- (AsCl4)(AsF6) [P4/n, no. 85]: r²SCAN+rVV10 mean atoms-in-molecules (AIM) basin volume for As 7.9 Å3, mean atoms-in-molecules (AIM) basin volume for Cl 28.9 Å3, mean atoms-in-molecules (AIM) basin volume for F 14.9 Å3
- argentous fluoride [P63/mmc, no. 194]: r²SCAN mean atoms-in-molecules (AIM) basin volume for Ag 22.1 Å3, mean atoms-in-molecules (AIM) basin volume for F 13.6 Å3
- La5InSe8 [I-4]: r²SCAN+rVV10 mean atoms-in-molecules (AIM) basin volume for La 21.5 Å3, mean atoms-in-molecules (AIM) basin volume for In 24.7 Å3, mean atoms-in-molecules (AIM) basin volume for Se 30.7 Å3
- sulvanite Cu3VS4 [P-43m]: r²SCAN mean atoms-in-molecules (AIM) basin volume for Cu 13.5 Å3, mean atoms-in-molecules (AIM) basin volume for V 9.0 Å3, mean atoms-in-molecules (AIM) basin volume for S 26.5 Å3
- La6Sb3As2P [C2/m, no. 12]: r²SCAN+rVV10 mean atoms-in-molecules (AIM) basin volume for La 23.7 Å3, mean atoms-in-molecules (AIM) basin volume for Sb 43.3 Å3, mean atoms-in-molecules (AIM) basin volume for As 36.8 Å3, mean atoms-in-molecules (AIM) basin volume for P 35.2 Å3
- CaNi3AlB [P6/mmm, no. 191]: r²SCAN mean atoms-in-molecules (AIM) basin volume for Ca 12.6 Å3, mean atoms-in-molecules (AIM) basin volume for Ni 15.9 Å3, mean atoms-in-molecules (AIM) basin volume for Al 9.3 Å3, mean atoms-in-molecules (AIM) basin volume for B 8.1 Å3
- Fe2MnGa [Immm, no. 71]: r²SCAN mean atoms-in-molecules (AIM) basin volume for Fe 12.6 Å3, mean atoms-in-molecules (AIM) basin volume for Mn 11.9 Å3, mean atoms-in-molecules (AIM) basin volume for Ga 14.1 Å3
- YBi2WO8 [Cmmm, no. 65]: r²SCAN mean atoms-in-molecules (AIM) basin volume for Y 13.1 Å3, mean atoms-in-molecules (AIM) basin volume for Bi 16.5 Å3, mean atoms-in-molecules (AIM) basin volume for W 8.8 Å3, mean atoms-in-molecules (AIM) basin volume for O 15.0 Å3
- Ta2V3Ge [R-3m, no. 166]: r²SCAN mean atoms-in-molecules (AIM) basin volume for Ta 17.7 Å3, mean atoms-in-molecules (AIM) basin volume for V 12.2 Å3, mean atoms-in-molecules (AIM) basin volume for Ge 17.6 Å3
- ZrVSi [P4/nmm]: r²SCAN mean atoms-in-molecules (AIM) basin volume for Zr 15.3 Å3, mean atoms-in-molecules (AIM) basin volume for V 12.1 Å3, mean atoms-in-molecules (AIM) basin volume for Si 21.5 Å3
- Nb2MnGa3 [R-3m]: r²SCAN mean atoms-in-molecules (AIM) basin volume for Nb 16.6 Å3, mean atoms-in-molecules (AIM) basin volume for Mn 12.8 Å3, mean atoms-in-molecules (AIM) basin volume for Ga 15.1 Å3
- Sr8Pd3In4N5 [Immm, no. 71]: r²SCAN mean atoms-in-molecules (AIM) basin volume for Sr 19.9 Å3, mean atoms-in-molecules (AIM) basin volume for Pd 25.1 Å3, mean atoms-in-molecules (AIM) basin volume for In 36.9 Å3, mean atoms-in-molecules (AIM) basin volume for N 17.1 Å3